r2SCAN+rVV10 predicts that Fm-3m BaO(100) on Pnma CaTiO3(010) has a work of interfacial separation of 2.61 J m⁻², a d_min (film–substrate) of 2.02 angstrom and an interfacial dipole of -3.23 eV.

r2SCAN+U predicts that Ag2FeCrO4 in P-3m1, trigonal has a computed energy band gap of 1.47 eV.